DFT results

When CrRu3 in #194 is calculated with r²SCAN, the energy above hull (E_hull) is 41 meV atom⁻¹, the cohesive energy is 5.55 eV/atom, the DOS(EF) is 0.76 per eV per atom, the γ_bare is 7.20 mJ/(mol K²) and the crystal density is 11 g/cm3.
We ran PBEsol+DMFT on V4ZnC2P in #187 and found that its electronic specific-heat coefficient γ is 9.416 mJ/(mol K²).
We ran PET-MAD, harmonic, at constant volume, on a structure that the potential relaxed and DFT didn't on MgAlPO in #62 and found that its constant-volume heat capacity CV at 298 K (MLIP, harmonic approximation) is 79.2 J/(mol K).
We ran a learned potential, harmonic, at constant volume, without any electrons' part, on a structure that the potential relaxed and DFT didn't on V7Rh in #229 and found that its constant-volume heat capacity CV at 298 K (MLIP, harmonic approximation) is 181.6 J/(mol K).
When Co7Ir in P4/mmm is calculated with PBEsol+DMFT, the electronic specific-heat coefficient γ is 280.88 mJ/(mol K²).
We ran PBEsol+DMFT on Ni2CuSn in I4/mmm and found that its electronic specific-heat coefficient γ is 8.656 mJ/(mol K²).
We ran PBEsol+DMFT on VCo2Zn in #123 (sheared by +4.5% between the [110] and [001] axes) and found that its electronic specific-heat coefficient γ is 14.036 mJ/(mol K²).
We ran r2SCAN+rVV10 on Ag3NbSe4 in #215 and found that its CV at 50 K is 80.8 J/(mol K), its CV at 100 K is 140.8 J/(mol K), its CV at 200 K is 180.0 J/(mol K), its CV at 298 K is 190.4 J/(mol K), its CV at 600 K is 196.8 J/(mol K) and its CV at 1000 K is 198.4 J/(mol K).
We ran r²SCAN on amorphous Zr70Si16Ta14 (remark: a learned potential made the glass) and found that its phonon contribution to the entropy at 300 K is 4.35 k_B per atom and its zero-point energy is 29.3 meV atom⁻¹.
When VPt3 in Pm-3m is calculated with PBEsol+DMFT, the electronic specific-heat coefficient γ is 40.28 mJ/(mol K²).
We ran r2SCAN, quasi-harmonic to first order, at constant pressure, with the electrons' part, if any on alpha-Ba2ZrF8 and found that its heat capacity at constant pressure at 300 K (r2SCAN) is 248 J/(mol K).
When CoPdAs in #129 (in the CoCuAs lattice) is calculated with PBEsol+DMFT, the electronic specific-heat coefficient γ is 2.157 mJ/(mol K²).
We ran r²SCAN on Nb2PdSn in #71 and found that its energy above hull (E_hull) is 15 meV atom⁻¹, its cohesive energy is 5.37 eV/atom, its DOS(EF) is 0.72 per eV per atom, its γ_bare is 6.80 mJ/(mol K²), its crystal density is 9.67 g/cm3 and its heat of formation with spin-orbit effects included is -0.315 eV/atom.
When Y3Ga5Al6 in #59 is calculated with r²SCAN, the energy above hull (E_hull) is 26 meV atom⁻¹, the cohesive energy is 3.89 eV/atom, the DOS(EF) is 0.20 per eV per atom, the γ_bare is 6.6 mJ/(mol K²) and the crystal density is 4.88 g/cm3.
We ran r2SCAN+DMFT at 600 K with a fixed double counting on Ti4GeSb2 in #140 and found that its percentage of magnetic-ion-derived states at the poorer edge of the DMFT gap Eg, reported as 0 if Eg is zero or set by a wide band is 0.00 % and its electronic heat capacity coefficient by DMFT is 18.13 mJ/(mol K²).
We ran PBEsol+DMFT on WRu2Zn in #123 and found that its electronic specific-heat coefficient γ is 5.364 mJ/(mol K²).
When Sc3GaO6 in #148 is calculated with r²SCAN, the CV at 50 K is 12 J/(mol K), the CV at 100 K is 57 J/(mol K), the CV at 200 K is 143 J/(mol K), the CV at 298 K is 188 J/(mol K), the CV at 600 K is 231 J/(mol K) and the CV at 1000 K is 242 J/(mol K).
When Ce3PbSn6 in #65 is calculated with r²SCAN, the energy above hull (E_hull) is 5 meV atom⁻¹, the cohesive energy is 4.04 eV/atom, the DOS(EF) is 0.65 per eV per atom, the γ_bare is 15.2 mJ/(mol K²), the crystal density is 7.97 g/cm3 and the heat of formation with spin-orbit effects included is -0.614 eV/atom.
When Pd2Ge3 in #194 is calculated with PBEsol+DMFT, the electronic specific-heat coefficient γ is 3.745 mJ/(mol K²).
We ran r²SCAN on Hf5Mn4Rh in #123 and found that its energy above hull (E_hull) is 88 meV atom⁻¹, its cohesive energy is 5.24 eV/atom, its DOS(EF) is 0.71 per eV per atom, its γ_bare is 16.8 mJ/(mol K²), its crystal density is 12.19 g/cm3 and its heat of formation with spin-orbit effects included is -0.229 eV/atom.
We ran r²SCAN on double hexagonal close-packed Y and found that its energy above hull (E_hull) is 31 meV atom⁻¹, its cohesive energy is 4.09 eV/atom, its DOS(EF) is 1.33 per eV per atom, its γ_bare is 3.14 mJ/(mol K²) and its crystal density is 4.39 g/cm3. When Y (hcp, P63/mmc) is measured, the density is 4.47 g/cm³ (293 K). When Y (hexagonal, P63/mmc) is measured, the cohesive energy is 4.38 eV per atom. When Y (α, P63/mmc) is measured, the Sommerfeld coefficient is 7.878 mJ/(mol K²).
When La2AlSi3 in #44 is calculated with r²SCAN, the energy above hull (E_hull) is 2 meV atom⁻¹, the cohesive energy is 4.97 eV/atom, the DOS(EF) is 0.33 per eV per atom, the γ_bare is 4.68 mJ/(mol K²) and the crystal density is 4.80 g/cm3.
When LaCoAsN in #129 is calculated with r²SCAN, the energy above hull (E_hull) is 0.0 meV atom⁻¹, the cohesive energy is 5.03 eV/atom, the DOS(EF) is 0.38 per eV per atom, the γ_bare is 3.64 mJ/(mol K²) and the crystal density is 7.55 g/cm3.
When melt-quenched amorphous GeSiSe (atomic ratio Ge:Si:Se = 14:23:63) is calculated with r2SCAN+rVV10 (remark: a learned potential made the glass), the phonon contribution to the entropy at 300 K is 4.40 k_B per atom and the zero-point energy is 35.7 meV atom⁻¹.